compound & symmetry & system & functional & result \\
\hline
orthorhombic Sc₅Sn₄ intermetallic & Pnma & (111)-oriented surface & r²SCAN & work function 4.13 eV \\
tetragonal NbV₅Ir₂ intermetallic & P4̄m2 & - & r²SCAN & plasma frequency 3.93 eV; rms Fermi velocity 4.22 ×10⁵ m/s; resistivity times mean free path 13.8 ×10⁻¹⁶ Ω m²; lowest plasma frequency 3.90 eV; highest plasma frequency 3.98 eV; resistivity times mean free path along best axis 13.7 ×10⁻¹⁶ Ω m² \\